DFT results

AMSET without the carriers' screening of phonons (r2SCAN's bands fitted to HSE06's, with spin-orbit coupling) run on monoclinic Au2SbAsTe2 in Cc, temperature: 600, bands: hse06, carriers: electrons, doping: 19 finished: share of polar phonons in the pure crystal's scattering of electrons at 600 K = 76 %, rate at which polar phonons scatter electrons in the pure crystal at 600 K = 9.3 per ps, conductivity with 10¹⁹ electrons per cm³ at 600 K by AMSET = 695 S/cm, Seebeck coefficient with 10¹⁹ electrons per cm³ at 600 K by AMSET = -344 μV/K